Calculated properties

Na4Cr3UO14 in #2; r²SCAN+rVV10; K0: 29 GPa
LiMnSnS4 in #74; r²SCAN; 3d orbital population per Mn atom (occupied states): 5.2; occupied Mn 3d band centre relative to the VBM: -3.31 eV; 5s orbital population per Sn atom (occupied states): 1.2; occupied Sn 5s band centre relative to the VBM: -8.42 eV; 5p orbital population per Sn atom (occupied states): 2.0; 3p orbital population per S atom (occupied states): 4.8
BiZn2VO6 in #2; r²SCAN; Fröhlich coupling constant α for holes: 4.82; Eb (hole polaron): 259 meV; hole polaron effective mass: 13 m_0; average longitudinal optical (LO) phonon energy: 50 meV
beta-LuAlB4; r²SCAN; lutetium electric field gradient (Vzz): -2.80 ×10²¹ V/m²; Lu quadrupolar asymmetry parameter ηQ: 0.35; modulus of the lutetium nuclear quadrupole coupling e²Qq/h: 236 MHz; maximum lutetium nuclear quadrupole resonance (NQR) frequency: 50.0 MHz; aluminum electric field gradient (Vzz): 0.70 ×10²¹ V/m²; Al quadrupolar asymmetry parameter ηQ: 0.05
Ba3Mg2Bi4 in #12; r²SCAN+rVV10; Pugh's ratio B/G: 1.69; longitudinal wave speed cL: 3.00 km s⁻¹; transverse speed of sound: 1.72 km s⁻¹; Debye velocity: 1.91 km s⁻¹; TD: 171 K; minimum phonon thermal conductivity: 0.32 W/mK
Fe(110) on HfO2(001) (baddeleyite structure); r²SCAN+rVV10; interfacial separation: 1.47 Å
ordered TlBr0.2Cl0.8 in #166; r²SCAN+SOC; valence-band spin-splitting energy: 0.00 meV; VB spin-splitting coefficient α: 0.00 eV Å; conduction-band spin splitting Δc: 0.00 meV; spin-splitting coefficient αCB: 0.00 eV Å
Ti4MoIr3 in #139, on the lattice of Hf4MoIr3; HSE; calculated band gap: 0.00 eV